First-principles data

Crystal & Space group & Method & Energy above hull [meV/atom] & Cohesive energy [eV/atom] & States at Fermi level [per eV per atom] & Unenhanced Sommerfeld coefficient [mJ/(mol K²)] & Density [g/cm³] & Formation energy with spin-orbit coupling [eV/atom] \\
\hline
Sr2Cu3Au & Fmmm & r²SCAN & 55 & 3.38 & 0.33 & 4.74 & 6.80 & -0.262 \\